Within r²SCAN+rVV10 with HSE06 band edges, SrO(001) with an Ag(001) overlayer is found to have an n-type Schottky barrier height of 2.35 eV.